r2SCAN+rVV10 with HSE06 band edges run on C2/c Y2SiO5(10-1) on P-3m1 ThCu2P2(0001) finished: VBM of Y2SiO5 relative to ThCu2P2 = -3.52 eV, CBM of Y2SiO5 relative to ThCu2P2 = 2.69 eV
DFT (r2SCAN) run on Pt3ZnSi5 [No. 15] finished: reflectance at 450 nm = 35 %, reflectance at 550 nm = 41 %, reflectance at 633 nm = 51 %, reflectance at 650 nm = 53 %
PET-OMat-S (machine-learned potential) run on Ca2PtP [No. 38] finished: lowest optical phonon frequency at Γ (imaginary shown as negative) = 83.98 1/cm
r2SCAN+rVV10 and r2SCAN run on TeSe4 [Cc] finished: electron Fröhlich coupling constant = 1.08, polaron binding energy E_pol (electron) = 17 meV
DFT-PBEsol run on Ni2SnCuIn2 [No. 156] finished: average volume per atom = 18 Å3/atom
DFT (r2SCAN) run on Ni2ZnAl [No. 123] finished: reflectance trough wavelength = 400 nm, reflectivity at the dip = 29 %
r2SCAN+rVV10 run on AlSiSe [No. 166] finished: highest lattice vibrational frequency = 504 1/cm, average phonon frequency ⟨ω⟩ = 258 1/cm, Debye temp. (from avg. phonon frequency) = 494 K, largest phonon band gap = 53 1/cm, zero-point vibrational energy (ZPVE) = 47.9 meV/atom, cv at 298 K = 0.479 J/g·K
DFT (r2SCAN) run on Tb4Ni13C4 [Cmmm] finished: bare Drude plasma energy = 2.09 eV, minimum unscreened plasma energy over polarizations = 1.88 eV, lowest plasmon energy = 13.91 eV, −ε′/ε″ (633 nm) = 0.07, solar absorptance of an opaque sample = 44 %, T_vis of a 10 nm film = 27 %
DFT (r2SCAN) run on ScPd9Bi2 [P4/mmm] finished: Re(ε) at 633 nm = -0.98, imaginary part of the dielectric function at 633 nm = 34
DFT (r2SCAN) run on Mo2Mn3Ni [P63/mmc] finished: K0 = 159 GPa
hybrid DFT (HSE06) run on ZrTiMoCu [No. 216], chromium substitutional on titanium (Cr_Ti), 1 in every 8 substituted finished: average DOS within approximately ±0.4 eV of the Fermi level = 0.590 states/eV per atom, spin polarization P close to the Fermi level = 8.38 %, largest local spin magnetic moment μ_spin = 3.521 Bohr magnetons
DFT-PBEsol run on Pt4AgTi4Cu [No. 25] finished: S-wave velocity of the polycrystalline material = 2.385 km/s, θD^el = 323.8 K
DFT (r2SCAN) run on V2Fe3Ge2 (10-11) surface [No. 160], top layer Ge, then Fe, V, Fe, Ge and Fe finished: workfunction = 4.5 eV
DFT (r2SCAN) run on YAG (Y3Al5O12) [Ia-3d] finished: elongation of the Wulff polyhedron = 1, particle flatness (Wulff model) = 1, relative area of the most exposed facet family in the Wulff construction = 96 %, average surface energy of the equilibrium crystal shape = 1.723 J/m2, nanoparticle formation energy (size 5 nm) = -3.430 eV per atom, sphericity of the Wulff shape = 0.95
DFT-PBEsol run on GeSiO4 [Cmmm], +3% shear strain between [001] and [100] finished: calculated VBM–CBM gap = 3.0 eV
DFT (r2SCAN) run on Zn2Ga8Al [C2/m] finished: E_form = 0.1 eV per atom